First-principles data

HSE06+SOC gives the interface of GaAs0.1875Sb0.8125 with InAs0.8125Sb0.1875 on InAs(001) a conduction-band offset (InAs0.8125Sb0.1875 minus GaAs0.1875Sb0.8125) of -0.609 eV, a valence-band offset (GaAs0.1875Sb0.8125 minus InAs0.8125Sb0.1875) of 0.299 eV, a calculated band gap E_g of GaAs0.1875Sb0.8125 of 0.422 eV and a calculated band gap E_g of InAs0.8125Sb0.1875 of 0.112 eV.
r2SCAN with HSE06 band edges predicts that Zn vacancy in CuZn2InSe4 [I-42m] (in the growth that favours it most) (remark: further charges may be stable) has a defect formation energy E^f for a mid-gap Fermi level of 0.91 eV.